We ran HSE06 hybrid DFT on RbBiVI6 (space group P312) and found that its calculated lowest direct bandgap is 3.04 eV and its calculated Eg (with SOC) is 2.09 eV. When Fe2SbSe3 (space group Pm) is calculated with r2SCAN meta-GGA, the first-neighbor distance r(Fe–Se) is 2.38 Å and the first-neighbor distance r(Sb–Se) is 2.64 Å. We ran HSE06+D3(BJ) on LaIBr2 (space group Cmc21) (remark: without LO-TO splitting) and found that its highest Γ-point phonon frequency is 169 cm⁻¹. We ran r2SCAN meta-GGA on intermetallic FeRh4Zn3 (space group #47) and found that its bulk modulus B0 is 199 GPa. When MgCl2·H2O (space group #62) is calculated with r²SCAN+rVV10, the average QTAIM atomic volume of Mg is 5.3 Å3, the average QTAIM atomic volume of O is 18.6 Å3, the average QTAIM atomic volume of H is 2.1 Å3 and the average QTAIM atomic volume of Cl is 30.8 Å3. We ran DFT-LDA on okayamalite (Ca2B2SiO7) (uniaxial [100] strain of +1%) and found that its CBM effective mass is 0.59 m_e. We ran r2SCAN meta-GGA on Nd6UO12 (space group R-3) and found that its bulk modulus B0 is 136 GPa. We ran r2SCAN meta-GGA on the (210) surface of rock-salt MnN (space group Fm-3m) (ending in half a plane of MnN over MnN) and found that its μ_loc (topmost Mn atoms) is 3.60 Bohr magnetons. When Hg1 S2 Se2 Zn3 (space group #156) is calculated with PET-OMAD-S (machine-learned potential), the atomic volume is 22 Å³/atom. When Sc4FeTe (scandium iron telluride) (space group #15) is calculated with r2SCAN meta-GGA, the Fermi-level density of states g(EF) in the presence of SOC is 0.48 per eV per atom. We ran HSE06 hybrid DFT on intermetallic ZrNbAl2Ga2 (space group #44) and found that its calculated bandgap is 0.0 eV. We ran AM05 on Co2Pt2PdNi (space group P4mm) and found that its DOS near EF (about ±0.2 eV) is 1.075 states/eV per atom, its electron spin polarization in an energy window around EF is -62.75 % and its largest atomic spin magnetic moment is 1.996 Bohr magnetons. When N on Ge's site in orthorhombic MgGeN2 (space group Pna21) is calculated with r²SCAN with HSE06 band edges, the (+1/0) CTL above the VBM is 1.82 eV, the donor ionization energy (+1/0) is 2.32 eV, the acceptor ionization energy (0/-1) is 3.00 eV and the (0/-1) CTL below the CBM is 1.14 eV. When Au2AsTe (space group Cm) is calculated with r²SCAN+rVV10, the occupation n_5d per Au atom is 9.6, the occupied Au 5d band center relative to the Fermi level is -4.22 eV, the occupation n_4s per As atom is 1.8, the occupied As 4s band center relative to the Fermi level is -10.61 eV, the occupation n_4p per As atom is 3.5 and the occupied As 4p band center relative to the Fermi level is -3.25 eV. When TiSnPtTe6 (titanium tin platinum telluride) (space group #8) (-3.6% biaxial (010) strain at constant perpendicular cell length) is calculated with HSE06 hybrid DFT, the calculated bandgap is 0.0 eV. When SrBe2N2 (space group I4/mcm) is calculated with r2SCAN meta-GGA, the peak center of the strongest Raman line is 1045 cm⁻¹, the percentage of the total Raman spectral area in the strongest line is 31, the Raman scattering efficiency S of the strongest mode is 22 ×10⁻⁹ per cm per sr, the Raman efficiency summed over all modes is 71 ×10⁻⁹ per cm per sr and the orientationally averaged clamped-ion permittivity is 4.66. We ran r2SCAN meta-GGA on BaAl4O7 (barium aluminum oxide) (space group #62) and found that its bulk modulus B0 is 80 GPa. We ran r2SCAN meta-GGA on Ca2Pd3In (space group R-3m) and found that its softest optical mode frequency at q = 0 (negative if unstable) is 73.95 cm⁻¹. When C11H13NO3S (space group #2) is calculated with r²SCAN+rVV10, the magnitude of CQ(S) is 7.82 MHz and the highest S NQR frequency is 3.94 MHz. When the (100) surface of TiPdSn (space group P-4m2) is calculated with DFT (PBEsol), the vacuum work function is 4.3 eV. When YHfGe4 (space group Amm2) is calculated with r2SCAN meta-GGA, the Y 4d partial density of states at the Fermi level per eV per Y atom is 0.38, the Hf 5d partial density of states at the Fermi level per eV per Hf atom is 0.34, the Ge 4s partial density of states at the Fermi level per eV per Ge atom is 0.015 and the Ge 4p partial density of states at the Fermi level per eV per Ge atom is 0.17. We ran r²SCAN+rVV10 on the (100) surface of K3SbSe3 (space group P213) (ending in Se over 2 K) and found that its isotropic surface stress f (tensile positive) is 0.3 N/m. When Sc4MgIr2Ga (space group R-3m) is calculated with r2SCAN meta-GGA, the Fermi-level density of states g(EF) in the presence of SOC is 0.52 per eV per atom. We ran r2SCAN meta-GGA on intermetallic LiCaSn(11-20) (space group #187) (7.3 Å slab) and found that its mean nearest-neighbour (NN) spacing is 2.900 Å, its extent of the slab's atomic coordinates along the surface normal is 5.776 Å and its minimum nearest-neighbour distance is 2.716 Å. We ran r2SCAN meta-GGA on the Mössbauer hyperfine parameters of 193Ir in La2Ir2O7 (lanthanum iridium oxide) (space group #227) and found that its iridium isomer shift referenced to metallic iridium is -1.34 mm/s. We ran r2SCAN meta-GGA on neodymium hexaboride (space group #221) and found that its plasma energy (minimum over polarisation directions) is 5.92 eV, its intermediate-to-maximum principal plasma frequency ratio is 1, its integrated solar absorptance A_sol of an optically flat surface is 41 %, its T_vis (daylight, 10 nm thick film) is 84 %, its plasmonic FOM (−Re ε/Im ε) at 633 nm is 0.09 and its power reflection coefficient at 633 nm is 19 %. We ran HSEsol on Zn3Hg5Se4Te4 (space group P3m1) (Cm order with 50% unlike pairs) and found that its calculated bandgap is 0.2 eV. When intermetallic Mg2ZnY2Mn (space group #107) is calculated with HSE06 hybrid DFT, the calculated bandgap is 0.0 eV. When Cd1 Ce1 O8 P2 (space group #119) is calculated with r2SCAN meta-GGA, the Ce-site Vzz is -8.95 ×10²¹ V/m², the electric field gradient asymmetry η at the cerium nucleus is 0.00, the Cd-site Vzz is -1.43 ×10²¹ V/m² and the electric field gradient asymmetry η at the cadmium nucleus is 0.00. When C2H2N4O3 (space group P21/c) is calculated with r²SCAN+rVV10, the average QTAIM atomic volume of C is 4.6 Å3, the average QTAIM atomic volume of H is 2.3 Å3, the average QTAIM atomic volume of O is 16.0 Å3 and the average QTAIM atomic volume of N is 11.5 Å3. When As2 Np1 O8 Rb1 (space group #148) is calculated with r2SCAN meta-GGA, the total magnetic moment per atom is 0.2 μB/atom. We ran r²SCAN+rVV10 on amorphous Hf58Zr23La19 oxide (remark: a learned potential made the glass) and found that its harmonic vibrational heat capacity per unit mass at 500 K is 0.361 J/g·K and its harmonic vibrational heat capacity per unit mass at 600 K is 0.372 J/g·K.